With DFT-PBEsol, we obtain for RbBaHgSb (space group F4̄3m, cubic) a minimum optical phonon frequency ω_min at the Γ point (imaginary modes negative) of 41.43 cm^-1 and a birefringence Δn (ne − no) of 0.000.
Calculations on HfFe₅ (space group Cmmm, orthorhombic) with DFT-PBEsol yield a minimum optical phonon frequency ω_min at the Γ point (imaginary modes negative) of 122.5 cm^-1.
With DFT-r2SCAN, we obtain for ordered Ga₀.₂₅Al₀.₇₅N (space group R3m, rhombohedral) (4 GPa) a minimum optical phonon frequency ω_min at the Γ point (imaginary modes negative) of 131.4 cm^-1, an average κL at room temperature of 148.4 W/(m·K), a basal-plane (⊥ c) lattice thermal conductivity at room temperature of 188.5 W/(m·K) and a directionally averaged lattice thermal conductivity at room temperature without isotope scattering of 155.8 W/(m·K).
With DFT-PBEsol, we obtain for LaIr2In2 (space group I4/mmm) a minimum optical phonon frequency ω_min at the Γ point (imaginary modes negative) of 31.00 cm^-1.
Calculations on Ir₃PtAl₄ (space group Pmmm, orthorhombic) with PET-OMat-S (machine-learned potential) yield a minimum optical phonon frequency ω_min at the Γ point (imaginary modes negative) of 81.74 cm^-1.
With DFT-PBEsol, we obtain for B20 RuGe (space group P2₁3, cubic) (uniaxial ε_[001] = -3%, ε⊥ = 0) a minimum optical phonon frequency ω_min at the Γ point (imaginary modes negative) of 116.9 cm^-1.
With Stillinger-Weber (force field), we obtain for ordered CdSe₀.₁₂₅Te₀.₈₇₅ (space group P4̄2m, tetragonal) a minimum optical phonon frequency ω_min at the Γ point (imaginary modes negative) of 50.24 cm^-1.
Calculations on Na3LiSr2O4 (space group Cm) (+2% biaxial strain in the (100) plane, other dimensions held) with DFT-PBEsol yield a minimum optical phonon frequency ω_min at the Γ point (imaginary modes negative) of 85.40 cm^-1, an average high-frequency dielectric constant of 3.445 and a polarization-averaged long-wavelength refractive index of 1.856.
With DFT-PBEsol, we obtain for magnesium metagermanate ilmenite (uniaxial strain ∥ [0001]: +1%) a minimum optical phonon frequency ω_min at the Γ point (imaginary modes negative) of 194.9 cm^-1, an average κL at room temperature of 14.46 W/(m·K), a basal-plane (⊥ c) lattice thermal conductivity at room temperature of 15.59 W/(m·K), a κL along the c axis at room temperature of 12.21 W/(m·K) and a directionally averaged lattice thermal conductivity at room temperature without isotope scattering of 14.81 W/(m·K).
With MACE-MPA-0 (machine-learned potential), we obtain for Sn₄Si₃C (space group P3m1, trigonal) (ε_biax = +2.25% in the (0001) plane, all other strains zero) a minimum optical phonon frequency ω_min at the Γ point (imaginary modes negative) of 43.80 cm^-1.
Calculations on TaNbMoRh (space group F-43m) with MACE-MPA-0 (machine-learned potential) yield a minimum optical phonon frequency ω_min at the Γ point (imaginary modes negative) of 152.5 cm^-1.
Calculations on K₂SeI₄ (space group I4/mmm, tetragonal) (+1.12% [001]/[110] shear strain) with DFT-r2SCAN yield a minimum optical phonon frequency ω_min at the Γ point (imaginary modes negative) of 31.78 cm^-1, an average high-frequency dielectric constant of 4.077 and a polarization-averaged long-wavelength refractive index of 2.019.
With DFT-r2SCAN, we obtain for ZrAlZn (space group I4mm, tetragonal) a minimum optical phonon frequency ω_min at the Γ point (imaginary modes negative) of 147.7 cm^-1.
With PET-OMAD-S+D3(BJ) (machine-learned potential), we obtain for aluminium monoxycarbide (space group R3̄m, rhombohedral) a minimum optical phonon frequency ω_min at the Γ point (imaginary modes negative) of 146.7 cm^-1, an average κL at room temperature of 19.22 W/(m·K), a basal-plane (⊥ c) lattice thermal conductivity at room temperature of 20.50 W/(m·K), a κL along the c axis at room temperature of 16.66 W/(m·K) and a directionally averaged lattice thermal conductivity at room temperature without isotope scattering of 19.24 W/(m·K).
Calculations on CdSiAs2 (space group P-4m2) with DFT-PBEsol yield a minimum optical phonon frequency ω_min at the Γ point (imaginary modes negative) of 44.09 cm^-1, an average κL at room temperature of 7.686 W/(m·K), a basal-plane (⊥ c) lattice thermal conductivity at room temperature of 8.814 W/(m·K), a κL along the c axis at room temperature of 5.429 W/(m·K) and a directionally averaged lattice thermal conductivity at room temperature without isotope scattering of 7.827 W/(m·K).
With DFT-r2SCAN, we obtain for LuIrAl (space group P-62m) a minimum optical phonon frequency ω_min at the Γ point (imaginary modes negative) of 76.91 cm^-1.
Calculations on ScZn₂ (space group P6/mmm, hexagonal) (ε_biax = -3% in the (0001) plane, all other strains zero) with DFT-HSE06 yield a minimum optical phonon frequency ω_min at the Γ point (imaginary modes negative) of 117.7 cm^-1.
Calculations on InGaN2 (space group P3m1) (-2% uniaxial strain along [0001]) with GFN1-xTB (tight binding) yield a minimum optical phonon frequency ω_min at the Γ point (imaginary modes negative) of 76.93 cm^-1.
Calculations on thortveitite-type indium pyrosilicate with SOGGA yield a minimum optical phonon frequency ω_min at the Γ point (imaginary modes negative) of 106.9 cm^-1.
Calculations on Pb6MgSe7 (space group I4/mmm) (on the lattice of Pb6CdSe7) with DFT-PBEsol yield a minimum optical phonon frequency ω_min at the Γ point (imaginary modes negative) of -84.65 cm^-1.
With DFT-PBEsol, we obtain for ordered Ba₂Zn₀.₅Cd₀.₅ (space group Cmmm, orthorhombic) (-1.5% (001) biaxial strain) a minimum optical phonon frequency ω_min at the Γ point (imaginary modes negative) of 39.12 cm^-1.
Calculations on In8As7Sb (space group P-4m2) with DFT-PBEsol yield a minimum optical phonon frequency ω_min at the Γ point (imaginary modes negative) of 43.08 cm^-1, an average κL at room temperature of 13.12 W/(m·K), a basal-plane (⊥ c) lattice thermal conductivity at room temperature of 12.95 W/(m·K), a κL along the c axis at room temperature of 13.45 W/(m·K) and a directionally averaged lattice thermal conductivity at room temperature without isotope scattering of 13.14 W/(m·K).
With SevenNet-l3i5 (machine-learned potential), we obtain for Mg5ZnSe (space group P4/mmm) a minimum optical phonon frequency ω_min at the Γ point (imaginary modes negative) of 45.26 cm^-1.
With rVV10, we obtain for PtSSe (space group C2/m) (+2.4% biaxial strain in the (100) plane) a minimum optical phonon frequency ω_min at the Γ point (imaginary modes negative) of 91.47 cm^-1.
Calculations on YScIn₂N₄ (space group P4/mmm, tetragonal) (+1.2% (001) biaxial strain) with PET-OMAD-S (machine-learned potential) yield a minimum optical phonon frequency ω_min at the Γ point (imaginary modes negative) of -130.1 cm^-1.
With DFT-HSE06, we obtain for NiAs-type IrSn (space group P63/mmc) a minimum optical phonon frequency ω_min at the Γ point (imaginary modes negative) of 107.1 cm^-1.
Calculations on ordered K₀.₅Na₁.₅PtH₂ (space group P4̄m2, tetragonal) with DFT-r2SCAN yield a minimum optical phonon frequency ω_min at the Γ point (imaginary modes negative) of 56.26 cm^-1, an average high-frequency dielectric constant of 4.068 and a polarization-averaged long-wavelength refractive index of 2.017.
Calculations on BaIrGe (space group P4/nmm, tetragonal) (+1.5% (001) biaxial strain) with DFT-PBEsol yield a minimum optical phonon frequency ω_min at the Γ point (imaginary modes negative) of 73.21 cm^-1.
Calculations on ScCu₄In (space group F4̄3m, cubic) (uniaxial strain ∥ [001]: +2.4%) with HSE03 yield a minimum optical phonon frequency ω_min at the Γ point (imaginary modes negative) of 97.14 cm^-1.
With DFT-PBEsol, we obtain for BaMgAgBi (space group F4̄3m, cubic) a minimum optical phonon frequency ω_min at the Γ point (imaginary modes negative) of 56.07 cm^-1.
Calculations on LiTiTe₂ (space group P3̄m1, trigonal) with MACE-MPA-0 (machine-learned potential) yield a minimum optical phonon frequency ω_min at the Γ point (imaginary modes negative) of 94.31 cm^-1.
Calculations on InSbSe₂ (space group P4/mmm, tetragonal) with MACE-MPA-0 (machine-learned potential) yield a minimum optical phonon frequency ω_min at the Γ point (imaginary modes negative) of -80.60 cm^-1.